With HSE06, we obtain for Bi16 Ge2 O49 Si10 (P1, no. 1) a net magnetic moment per formula unit of 0.00 μB.
With v2-sregTM, we obtain for TaMn2S6 (C2/m) (remark: doubtful: the k-mesh, or the interpolation on it, may be too coarse; other calculations of this phase find no net moment) a net magnetic moment of 5.22 μB/formula unit.
With LDA+U, we obtain for Cu1 Fe1 N1 (P4/nmm, no. 129) (remark: another spin order may be lower) a total magnetic moment per formula unit of 3.73 μB.
Calculations on Pr1 Rh1 Si1 (P4/nmm, no. 129) with PBEsol (remark: other calculations of this phase find no net moment) yield a total magnetic moment of 2.29 μB/formula unit.
With r²SCAN, we obtain for Sr2RuHgO6 (C2/m) (remark: another spin order may be lower) a magnetic moment of 2.0 μB per formula unit.
Calculations on Be1 Ni2 P2 (P$\bar{4}$m2, no. 115) with r²SCAN yield a net magnetic moment of 0.00 μB/formula unit.
With PBE+U, we obtain for BaP2V2O8 (P-3) a total spin moment of 0.00 μB/formula unit.
Calculations on C2 Sr5 Te1 (Imm2, no. 44) with r²SCAN yield a net moment of 0.00 μB per formula unit.
Calculations on K2 S4 Se1 (P$\bar{1}$, no. 2) with HSE06+D3 yield a magnetic moment of 0.00 μB/formula unit.
With r²SCAN, we obtain for Ag3 Nb4 O12 Rb1 (Pm, no. 6) a magnetic moment of 0.00 μB/formula unit.
With r²SCAN, we obtain for Au4 Cu1 Sn1 (R3, no. 146) a magnetic moment of 0.00 μB per formula unit.
Calculations on VRh (Pm-3m) with BLYP yield a net magnetic moment of 1.77 μB/formula unit.
Calculations on Mn2RuSn (F-43m) with HSE06 (remark: other calculations of this phase find no net moment) yield a total spin moment per formula unit of 8.00 μB.
With HSEsol, we obtain for Br6 Cs2 Pd1 (P6$_{3}$mc, no. 186) a total magnetic moment of 0.00 μB per formula unit.
With PBEsol, we obtain for Cd1 Mn1 Se1 Te1 (Cm, no. 8) (remark: another spin order may be lower) a net moment of 5.0 μB/formula unit.
Calculations on LiVN2 (I-42d) with r2SCAN+rVV10 yield a magnetic moment of 0.00 μB/formula unit.
With r2SCAN+rVV10, we obtain for CdZn4Se4S (Imm2) a total magnetic moment of 0.00 μB/formula unit.
Calculations on Ce2 Cl5 S2 (Cmmm, no. 65) with GAM yield a magnetic moment per formula unit of 0.00 μB.
Calculations on B2 MnZn with RPBE yield a net moment per formula unit of 0.00 μB.
With r2SCAN+U, we obtain for Ba1 Co1 O2 (I$\bar{4}$2d, no. 122) a magnetic moment per formula unit of 0.00 μB.
Calculations on Al1 Co6 (R$\bar{3}$, no. 148) with r²SCAN (remark: another spin order may be lower) yield a magnetic moment of 10.97 μB per formula unit.
With LDA, we obtain for Fe5 Ir1 (Cmmm, no. 65) a magnetic moment per formula unit of 12.69 μB.
With r²SCAN, we obtain for SrMgIn3 (I-4m2) a net moment of 0.00 μB per formula unit.
Calculations on Cu1 Ta2 Te4 (Pm, no. 6) with vdW-DF3-opt2 yield a total magnetic moment of 0.00 μB per formula unit.
With r2SCAN+rVV10, we obtain for Ir1 Sr3 (P$\bar{3}$1m, no. 162) a total magnetic moment per formula unit of 0.00 μB.
With r²SCAN, we obtain for Ce1 Ge1 Hf1 O6 (P312, no. 149) a total magnetic moment of 0.00 μB per formula unit.
Calculations on VWMo2S8 (P-6m2) with PBE+D3(BJ) (remark: another spin order may be lower) yield a magnetic moment per formula unit of 0.80 μB.
With PBE, we obtain for Cl2 Fe1 (R$\bar{3}$m, no. 166) (remark: other calculations of this phase find no net moment) a total magnetic moment per formula unit of 4.00 μB.
With N12, we obtain for Co3Si (Cmcm) a net moment per formula unit of 2.72 μB.
Calculations on Co2 In4 Y5 (Pbam, no. 55) with PBE yield a total magnetic moment of 0.00 μB per formula unit.
Calculations on Cr1 Fe2 Mn1 Zr2 (Cmcm, no. 63) with PBEsol (remark: another spin order may be lower) yield a magnetic moment per formula unit of 2.72 μB.
Calculations on La1 Lu2 Pt2 (P2$_{1}$/m, no. 11) with PBEsol yield a total magnetic moment of 0.00 μB/formula unit.